* AlICl6 (P21), Br replacing Cl (Br(Cl)) (site 6 of 6), substituted fraction x = 1/24: DSH calculated largest energy gap near the Fermi level 4.806 eV, calculated E_LUMO − E_HOMO 4.806 eV
* PbCd5Se6 (R3), Sb replacing Se (Sb(Se)) (site 2 of 4), substituted fraction x = 1/24: PBEsol calculated largest energy gap near the Fermi level 0.697 eV, calculated E_LUMO − E_HOMO 0.000 eV
* CdZnIn4O8 (C2/m): HSE06 calculated largest energy gap near the Fermi level 1.747 eV, calculated E_LUMO − E_HOMO 1.747 eV
* ScIn2AlO6 (R3), neutral Al-on-In antisite (site 2 of 2), 40-atom cell: HSEsol calculated largest energy gap near the Fermi level 4.367 eV, calculated E_LUMO − E_HOMO 4.367 eV
* CuInSiTe4 (I-4): HSE06 calculated largest energy gap near the Fermi level 1.829 eV, calculated E_LUMO − E_HOMO 1.829 eV
* CuBiO2 (Immm), P substituting for O, 1 in 16: HSE06 calculated largest energy gap near the Fermi level 0.874 eV, calculated E_LUMO − E_HOMO 0.874 eV, net magnetic moment of the simulation cell (spin only) 1 μB, largest local magnetic moment (spin contribution) 0.267 μB
* ordered Hf0.6Zr0.4S0.2Se1.8 (P3m1), Cl replacing Se (Cl(Se)) (site 1 of 9), substituted fraction x = 1/36: DD-r2SCANH calculated largest energy gap near the Fermi level 0.720 eV, calculated E_LUMO − E_HOMO 0.000 eV
* KCdBiCl6 (P312), neutral Cl interstitial (Cl(i)), calculated in a cell of 27 atoms: DD-r2SCANH (remark: doubtful) calculated largest energy gap near the Fermi level 4.337 eV
* K2Pb2O3 (I213): PBEsol calculated largest energy gap near the Fermi level 1.549 eV, calculated E_LUMO − E_HOMO 1.549 eV
* Te4O9 (R-3): DD-RSH-CAM calculated largest energy gap near the Fermi level 4.284 eV, calculated E_LUMO − E_HOMO 4.284 eV
* CaMg2PAs (P3m1), neutral Ca monovacancy (V(Ca)), calculated in a cell of 45 atoms: MVS (remark: doubtful: the moment doesn't fit the electron count, so bands are partly filled on this k-mesh) calculated largest energy gap near the Fermi level 2.041 eV, calculated E_LUMO − E_HOMO 0.000 eV
* Hg2As3Br (C2/c): HSE06 calculated largest energy gap near the Fermi level 1.487 eV, calculated E_LUMO − E_HOMO 1.487 eV
* Cs2CdPb (Cmcm): HSE06 calculated largest energy gap near the Fermi level 0.542 eV, calculated E_LUMO − E_HOMO 0.542 eV
* ordered FrCl0.25Br0.75 (Pm-3m), neutral Br interstitial (Br(i)), calculated in a cell of 32 atoms: HLE17 calculated largest energy gap near the Fermi level 4.816 eV, calculated E_LUMO − E_HOMO 0.000 eV
* zirconium trisulfide, Cl replacing S (Cl(S)) (3-fold site) in a sheet, dopant: Cl, 8.33%: vdW-DF2 (remark: doubtful) calculated largest energy gap near the Fermi level 0.383 eV
* silver sulphite (P21/c): DSH calculated largest energy gap near the Fermi level 4.611 eV, calculated E_LUMO − E_HOMO 4.611 eV; vs experiment: optical gap = 3.31 eV (powder, UV-vis diffuse reflectance)
* ordered In0.25Al0.75P0.5As0.5 (Amm2), neutral Al monovacancy (V(Al)) (site 1 of 2), calculated in a cell of 32 atoms: rVV10 calculated largest energy gap near the Fermi level 0.407 eV, calculated E_LUMO − E_HOMO 0.000 eV
* SnI2O6F2, P replacing O (P(O)) (site 1 of 3) in a sheet, substituted fraction x = 1/18: HSE06 calculated largest energy gap near the Fermi level 2.759 eV, calculated E_LUMO − E_HOMO 2.759 eV, net magnetic moment of the simulation cell (spin only) 1 μB, largest local magnetic moment (spin contribution) 0.575 μB
* delafossite LaCuO2 (R-3m): revM06 calculated largest energy gap near the Fermi level 5.715 eV, calculated E_LUMO − E_HOMO 5.715 eV
* AlBAs2 (P-4m2), P substituting for As (next to 2 Al and 2 B), 1 in 16: PBEsol calculated largest energy gap near the Fermi level 0.327 eV, calculated E_LUMO − E_HOMO 0.327 eV
* cubic pyrochlore calcium pyroniobate, Ba replacing Nb (Ba(Nb)), substituted fraction x = 1/8: r2SCAN+D3(BJ) calculated largest energy gap near the Fermi level 2.437 eV, calculated E_LUMO − E_HOMO 0.025 eV; vs experiment: undoped Ca2Nb2O7 (phase not stated): band gap = 4.3 eV (powder)
* α-cristobalite SiO2 (P41212), Fe substituting for Si, 25% Fe: HSE06 calculated largest energy gap near the Fermi level 2.201 eV, calculated E_LUMO − E_HOMO 2.082 eV, net magnetic moment of the simulation cell (spin only) 4 μB, largest local magnetic moment (spin contribution) 3.247 μB; vs experiment: undoped SiO2 (phase not stated): band gap = 9.0 eV (300 K)
* Fr5AgSb2 (R-3m): PBEsol calculated largest energy gap near the Fermi level 0.238 eV, calculated E_LUMO − E_HOMO 0.238 eV
* InGa5Al2N8 (Cm): PBEsol calculated largest energy gap near the Fermi level 1.746 eV, calculated E_LUMO − E_HOMO 1.746 eV